According to r²SCAN with hybrid band edges, amorphous Zr1O1.45N0.36 on GaN (remark: a learned potential made the glass; this method failed a lab check: barrier for electrons) has a conduction band offset (Zr1O1.45N0.36 minus GaN) of 0.786 eV.

According to r²SCAN with HSE06 band edges, TiGe2 deposited on AlGaSb2 (110) (remark: this method failed a lab check: a barrier's change between two contacts on one III–V crystal; this method failed a lab check: a barrier's change between two nitrides or other such compounds on Si or Ge) has a Schottky barrier to the conduction band of 0.414 eV and a Schottky barrier to the valence band of 0.434 eV.

At the r²SCAN with hybrid band edges level, amorphous Zr0.7La0.3O1.85 on GaN (remark: a learned potential made the glass; this method failed a lab check: barrier for electrons) shows a conduction band offset (Zr0.7La0.3O1.85 minus GaN) of 1.394 eV.

According to r²SCAN+rVV10 with HSE06 band edges, a CaF2-type NiSi2 (111)/trigonal Mg3Sb2 (0001) stack (remark: this method failed a lab check: a barrier's change between two metals on one substrate) has a Schottky barrier to the conduction band of 0.05 eV and a Schottky barrier to the valence band of 0.47 eV.

At the r²SCAN+rVV10 with HSE06 band edges level, a tetragonal SrGa4 (101)/rhombohedral RbErO2 (0001) stack (remark: this method failed a lab check: a barrier's change between two metals on one substrate; 4f levels left out) shows a Schottky barrier to the conduction band of 4.36 eV and a Schottky barrier to the valence band of 0.729 eV.

At the r²SCAN+rVV10 with HSE06 band edges level, Fd-3m TiW(110) [bcc (110)] on P21/m Bi2In4S9(001) (remark: this method failed a lab check: a barrier's change between two metals on one substrate) shows a Schottky barrier to the conduction band of 0.02 eV and a Schottky barrier to the valence band of 2.28 eV.

According to r²SCAN with HSE06 band edges, HfN deposited on GaP (110) (remark: this method failed a lab check: a barrier's change between two contacts on one III–V crystal; this method failed a lab check: a barrier's change between two nitrides or other such compounds on Si or Ge) has a Schottky barrier to the conduction band of 1.05 eV and a Schottky barrier to the valence band of 1.18 eV.

At the r²SCAN+rVV10 with HSE06 band edges level, a cubic NbN (100)/tetragonal BaHfN2 (001) stack (remark: this method failed a lab check: a barrier's change between two metals on one substrate) shows a Schottky barrier to the conduction band of 1.48 eV and a Schottky barrier to the valence band of 0.66 eV.

According to r²SCAN with HSE06 band edges, ScAu deposited on InP (100) (remark: this method failed its lab check) has a Schottky barrier to the conduction band of 0.12 eV and a Schottky barrier to the valence band of 1.21 eV.

According to r²SCAN+rVV10 with HSE06 band edges, a trigonal PtSe2 (0001)/monoclinic MgV2O6 (001) stack (remark: this method failed a lab check: a barrier's change between two metals on one substrate) has a Schottky barrier to the conduction band of 1.23 eV and a Schottky barrier to the valence band of 2.75 eV.

According to r²SCAN+rVV10 with HSE06 band edges, an α-Al (100)/B1 MgO (100) stack (remark: this method failed a lab check: a barrier's change between two metals on one substrate) has a Schottky barrier to the conduction band of 3.49 eV and a Schottky barrier to the valence band of 3.21 eV.

According to r²SCAN with HSE06 band edges, ScSi deposited on Si (110), with interfacial Hf (remark: this method failed its lab check) has a Schottky barrier to the conduction band of 0.42 eV and a Schottky barrier to the valence band of 0.69 eV.

When VSi2 on Si is measured, the Schottky barrier for electrons is 0.64 eV (n-type Si). At the r²SCAN with HSE06 band edges level, VSi2 deposited on Si (100) (remark: this method failed its lab check) shows a Schottky barrier to the conduction band of 0.65 eV and a Schottky barrier to the valence band of 0.46 eV.

At the r²SCAN with HSE06 band edges level, Ru2Si deposited on Si (100), with interfacial B (remark: this method failed its lab check) shows a Schottky barrier to the conduction band of 0.69 eV and a Schottky barrier to the valence band of 0.43 eV.

At the r²SCAN with HSE06 band edges level, Ca deposited on 6H-SiC (0001) (remark: this method failed its lab check) shows a Schottky barrier to the conduction band of 1.14 eV and a Schottky barrier to the valence band of 1.77 eV.

At the r²SCAN with HSE06 band edges level, Pd2Si deposited on 4H-SiC (000-1) (remark: this method failed its lab check) shows a Schottky barrier to the conduction band of 0.93 eV and a Schottky barrier to the valence band of 2.21 eV.